| Formula | Symmetry | Case | Functional | Thermoelectric power at 900 K and a carrier density of 1e+18 cm⁻³ [uV/K] | Thermoelectric power at 900 K and a carrier density of 1e+19 cm⁻³ [uV/K] | Thermoelectric power at 900 K and a carrier density of 1e+20 cm⁻³ [uV/K] | Thermoelectric power at 900 K and a carrier density of 1e+21 cm⁻³ [uV/K] |
|---|---|---|---|---|---|---|---|
| K2NiF4-type Sr<sub>2</sub>HfO<sub>4</sub> | - | electron transport | HSE06 with spin–orbit coupling | -626 | -428 | -233 | -71 |
| Ca5GeSe6 | C2/m | electrons | r2SCAN with spin–orbit coupling | -644 | -446 | -252 | -83 |